L10 PtZn (space group P4/mmm) was studied in CHGNet 0.3.0 (machine-learned potential) (remark: doubtful: it relaxed to a cell whose proportions differ from the given one's by over 8%), where its unit cell volume equals 29.53 Å³ and its number of formula units Z equals 1.
Within DFT (r2SCAN), FeAu5 (space group C2/m, monoclinic) is found to have a unit cell volume of 202.5 Å³ and a number of formula units Z of 2.
Mg3SnSe4 (space group I-42m, tetragonal) was studied in r2SCAN+rVV10, where its unit cell volume equals 458.1 Å³ and its number of formula units Z equals 2.
ReSSe (space group P-6m2) was studied in DFT (LDA), where its unit cell volume (6 atoms) equals 104.3 Å³.
Within DFT (PBE), NbP (space group I41md) is found to have a unit cell volume (Z = 4) of 129.2 Å³.
LaAu2AgAl2 (space group P-3m1, trigonal) was studied in SevenNet-l3i5 (machine-learned potential), where its unit cell volume equals 124.8 Å³ and its number of formula units Z equals 1.
AlN was studied in MACE-MPA-0 (machine-learned potential), where its unit cell volume (4 atoms) equals 42.71 Å³.
Tm4ZrN5 (space group I4/m, tetragonal) was studied in DFT (r2SCAN), where its unit cell volume (Z = 2) equals 264.6 Å³.
NaPbAt3 (space group Imm2) was studied in r2SCAN+rVV10, where its unit cell volume equals 417.9 Å³ and its number of atoms in the cell equals 10.
Within TM, CaLuS2 (space group P4/mmm, tetragonal) is found to have a unit cell volume (4 atoms) of 81.79 Å³.
NiAl (space group R-3m, rhombohedral) was studied in PET-OMat-S (machine-learned potential), where its unit cell volume (hexagonal axes) equals 75.32 Å³, its number of formula units Z equals 3 and its volume per atom equals 12.55 Å³.
Within BEEF-vdW, AuCuIn2Sn4 (space group P3m1, trigonal) is found to have a unit cell volume of 213.8 Å³ and a number of atoms in the cell of 8.
Within DFT (PBEsol), NbWAsP3 (space group Cm, monoclinic) is found to have a unit cell volume of 186.2 Å³, a number of atoms in the cell of 12 and a volume per atom of 15.52 Å³.
Ni5Ru3Si12 (space group C222, orthorhombic) was studied in DFT (r2SCAN), where its unit cell volume equals 525.7 Å³ and its number of atoms in the cell equals 40.
Gd4IrTe3 (space group P21/m, monoclinic) was studied in r2SCAN+rVV10, where its unit cell volume (16 atoms) equals 454.6 Å³.
Within DFT (LDA), ZrSn2GeSi2N8 (space group Pm, monoclinic) is found to have a unit cell volume of 184.5 Å³ and a number of formula units Z of 1.
fluorite-type AuIn2 was studied in optB88-vdW, where its unit cell volume (12 atoms) equals 303.7 Å³.
Ca2Pd2Au3 (space group C2/m, monoclinic) was studied in DFT (PBEsol), where its unit cell volume equals 276.0 Å³, its number of atoms in the cell equals 14 and its volume per atom equals 19.72 Å³.
Cd7S4Te3 (space group R3m, rhombohedral) was studied in DFT (r2SCAN), where its unit cell volume (hexagonal axes) equals 1232 Å³ and its number of formula units Z equals 3.
YHfZr6Cu4 (space group I4mm) was studied in DFT (PBEsol), where its unit cell volume (Z = 2) equals 458.0 Å³.
Within DFT (PBEsol), wurtzite ZnS is found to have a unit cell volume (4 atoms) of 77.00 Å³.
Within DFT (r2SCAN), Ba2AgGa3Al4 (space group P-4m2, tetragonal) is found to have a unit cell volume of 228.3 Å³ and a number of formula units Z of 1.
La4Pd2Zn3Ag3 (space group Fmm2, orthorhombic) was studied in DFT (PBEsol), where its unit cell volume equals 1075 Å³ and its number of atoms in the cell equals 48.
Ga4P3As (space group P-43m) was studied in SOGGA11, where its unit cell volume (8 atoms) equals 167.6 Å³ and its volume per atom equals 20.95 Å³.
Within r2SCAN+D4, HgCl2 (space group Pnma) is found to have a unit cell volume of 326.2 Å³ and a number of formula units Z of 4.
Within DFT (PBEsol), Na2Cd2PSb (space group Cm, monoclinic) is found to have a unit cell volume (12 atoms) of 290.9 Å³ and a volume per atom of 24.24 Å³.
Fe3Rh4Zn (space group R-3m, rhombohedral) was studied in DFT (r2SCAN), where its unit cell volume (hexagonal axes) equals 321.4 Å³ and its number of formula units Z equals 3.
Within DFT (r2SCAN), Nb3GaN (space group Cmcm, orthorhombic) is found to have a unit cell volume (20 atoms) of 290.2 Å³.
Within DFT (PBEsol), TaVMoP3 (space group P3m1, trigonal) is found to have a unit cell volume (Z = 1) of 85.13 Å³ and a volume per atom of 14.19 Å³.
Sr3NbSn2O9 (space group P-3m1, trigonal) was studied in DFT (r2SCAN), where its unit cell volume (15 atoms) equals 201.8 Å³.
LiSr2Zn2GaN4 (space group Cm, monoclinic) was studied in DFT (r2SCAN), where its unit cell volume (Z = 6) equals 793.2 Å³.
Sc2AlN3 (space group Immm, orthorhombic) was studied in PET-OMAD-S (machine-learned potential), where its unit cell volume (Z = 2) equals 123.2 Å³ and its volume per atom equals 10.27 Å³.